Computed values

formula & space group & theory & result \\
\hline
Ag3 Au4 & Immm & r2SCAN & volume 17.4 Å³ per atom \\
Cu3 S2 Tl1 & C2/m & r2SCAN & mean electron effective mass 0.45 electron masses \\
Cr2MnFe & F-43m & r2SCAN & density 7.09 g/cm³ \\
P-6m2 NbN(10-10) on P63/mmc Er(0001), fit 3 & - & r2SCAN+rVV10 & work of separation 3.92 J/m²; shortest distance across 2.17 Å; contact potential 2.03 eV \\